orthorhombic GeS, under +1.8% shear between [010] and [001] / PBE0-1/3 (remark: doubtful) / extinction coefficient at 589 nm 0.000
Tl3Mg2ZnF9 (No. 164) / r²SCAN / field gradient Vzz (Mg) 0.02 ×10²¹ V/m² / field gradient's asymmetry (Mg) 0.00 / quadrupole coupling size (Mg) 0.094 MHz / highest NQR line (Mg) 0.028 MHz / field gradient Vzz (Zn) -0.10 ×10²¹ V/m² / field gradient's asymmetry (Zn) 0.00
WMoSe2S2 (P3m1) / r2SCAN+rVV10 / electron density of states mass 1.2 m_e / effective density of conduction states at 300 K 3.5e+19 per cm³ / distance to the next conduction band 0.31 eV / hole mass 1.0 m_e / hole density of states mass 0.91 m_e / effective density of valence states at 300 K 2.2e+19 per cm³
La4Ir2Te (R-3m) / r2SCAN+rVV10 / wavelength (dip in reflectance) 550 nm / reflectance (dip in reflectance) 30 %
Bi2(SeO3)3 (No. 14), neutral oxygen vacancy, 4e site (0.41, 0.56, 0.34), under O-rich conditions / r²SCAN / defect formation energy 2.17 eV
NdCuSi (No. 194) / r²SCAN / colour CIELAB (L*) 66 / colour CIELAB (a*) 12 / colour CIELAB (b*) 7 / colour CIELAB (C*) 13
SrPbWO6 (No. 149) / HISS / calculated band gap 3.48 eV
Cu2MgSiSe4 (Pmn21) / r2SCAN + SOC / undoped Seebeck coefficient (a, 900 K) -406 μV/K / undoped Seebeck coefficient (b, 900 K) -697 μV/K / undoped Seebeck coefficient (c, 900 K) -642 μV/K
InAl3P4 (P-43m), P on Al's site / r2SCAN with HSE06 band edges / transition level above valence band (+2/+1) 1.16 eV / transition level below conduction band (+2/+1) 1.24 eV / transition level above valence band (+1/0) 1.51 eV / transition level below conduction band (+1/0) 0.90 eV / transition level above valence band (0/-1) 2.05 eV / transition level below conduction band (0/-1) 0.36 eV
Y2GeS (No. 141) / r²SCAN / shear modulus 55.1 GPa / Young's modulus 134 GPa / Poisson ratio 0.22 / density 4.99 g/cm³ / hydrostatic bulk modulus 78.8 GPa / universal anisotropy index 0.53
ScInAl (No. 187) / r²SCAN / mean Bader charge (Sc) 1.33 e / mean Bader charge (In) -1.53 e / mean Bader charge (Al) 0.20 e
BeGe4O9 (No. 6) / HSE06 / volume 9.2 Å³/atom
CaU(PO4)2 (No. 62) / r2SCAN+U and HSE06 / electronic permittivity 3.18 / ionic permittivity 7.25 / refractive index 1.78 / birefringence 0.106 / reflectance below the gap 0.079 / electronic polarisability 15.0 Å³ per formula unit
BaRuTeO6 (No. 149), temperature: 600 K / r²SCAN / median free path (heat carriers) 9.2 nm / median speed (heat carriers) 2.5 km/s / median lifetime (heat carriers) 4.7 ps
HfAg2 (No. 139) / r²SCAN / calculated band gap 0.00 eV
TiO(SO4) (Pnma), O vacancy, site 4a at 0 0 0, in the growth that favours it most / r2SCAN with HSE06 band edges (remark: further charges may be stable; The perfect crystal gains by a distortion that a defect or a carrier set off in another calculation, so it is probably unstable at 0 K, and these numbers are for the undistorted form) / formation energy with Fermi level in mid gap -0.11 eV
BaAgPS4 (I-4) / HSE06 / calculated least direct gap 3.37 eV / calculated band gap with spin-orbit coupling 3.33 eV
ScTi2ZnC (No. 123) / r²SCAN / resistivity times mean free path along worst axis 23.0 ×10⁻¹⁶ Ω m²
Na2DyHoTe4 (P2/m) / r2SCAN+rVV10 shifted to the HSE06 gap / refractive index at long wavelengths 2.62 / electronic permittivity 6.88 / refractive index at 589 nm 2.96 / birefringence at long wavelengths 0.176 / birefringence at 589 nm 0.321 / onset of direct absorption at 1 per μm 2.87 eV
wurtzite BP (P63mc) / LDA / lowest optical phonon at the zone centre (negative if imaginary) 212.9 cm⁻¹ / mean electronic relative permittivity 9.153 / long-wavelength refractive index (mean over directions) 3.025 / birefringence (extraordinary less ordinary index) 0.080; vs experiment: BP (F-43m): refractive index = 3 (at 632.8 nm, 298 K, Brewster angle); BP (zincblende, F-43m): electronic permittivity = 8.6
LaHo3S6 (No. 11) / r²SCAN / mean electron mass 0.72 m_e
Li2PaPuSe4 (No. 10) / r²SCAN / electrons per atom (filled shells, Pa 6d) 2.4 / electrons per atom (filled shells, Pa 5f) 1.9 / band centre from the Fermi level (filled shells, Pa 5f) -1.06 eV / electrons per atom (filled shells, Pu 6d) 2.0 / electrons per atom (filled shells, Pu 5f) 5.5 / band centre from the Fermi level (filled shells, Pu 5f) -0.96 eV
Ba2AgIn3 (Cm) / r²SCAN / elastic constant (C44) 21.0 GPa / elastic constant (C55) 12.7 GPa / elastic constant (C66) 20.7 GPa / elastic constant (C15) 0.2 GPa / elastic constant (C25) 2.8 GPa / elastic constant (C35) -4.9 GPa
LaAuOSe (No. 67) / r²SCAN / highest phonon frequency 514 cm-1 / highest longitudinal phonon frequency at gamma 514 cm-1 / mean phonon frequency 175 cm-1 / Debye temperature of the mean phonon frequency 335 K / widest phonon gap 17 cm-1 / zero point energy 32.5 meV/atom
NiAs-type CuSn / r²SCAN (remark: without LO-TO splitting) / top optical phonon 228 cm-1
CsAsF6 (No. 148) / r²SCAN / static permittivity 4.5
amorphous Si63Ba37 oxynitride with 51% N / r2SCAN+rVV10 (remark: a learned potential made the glass) / electronic dielectric constant 3.46 / static dielectric constant 11.8
VWSe4 (P-6m2) / r²SCAN / shear modulus 23 GPa / Young's modulus 56 GPa
AcMnTeO6 (No. 9) / r2SCAN+U / hole mass (along b) 4.0 m_e / hole mass (at 31° from [10−1]) 5.0 m_e / hole mass (at 8° from [101]) 16 m_e
CsFe2PdBr8 (No. 1) / r2SCAN+U+rVV10 / energy of formation -0.82 eV/atom
Y6Ge2SiSe3 (No. 12) / r2SCAN+rVV10 / unscreened plasma energy of free electrons 2.16 eV / least unscreened plasma energy over polarisations 1.93 eV / lowest plasmon 15.68 eV / sunlight absorbed by an opaque piece 61 % / daylight through a 10 nm film 44 % / width of hyperbolic range 0.00 eV
Heusler LaAu2In (Fm-3m) / r²SCAN / electrons per atom (filled shells, In 5s) 1.3 / band centre from the Fermi level (filled shells, In 5s) -5.34 eV / electrons per atom (filled shells, In 5p) 2.2 / band centre from the Fermi level (filled shells, In 5p) -2.56 eV